| formula | space group | functional | result |
|---|---|---|---|
| CoNi$_{5}$S$_{8}$ | F-43m | PET-MAD-S 1.6 (machine-learned potential) | cell volume V 817.9 Å³; number of formula units Z 4 |
| Ta6FeSb2 | P-62m | AM05 | unit cell volume 157.9 Å³; number of formula units Z 1 |